Simulation summary

Compound  Symmetry  Theory  Remark  Result
Hg2SeS  P-4m2  r²SCAN+rVV10  -  conventional cell volume 109.9 Å³; number of formula units Z 1; volume per atom 27.47 Å³
cubic In3 Pu1  Pm-3m  SevenNet-l3i5 (machine-learned potential)  not the ground state  conventional cell volume 101.7 Å³; number of formula units Z 1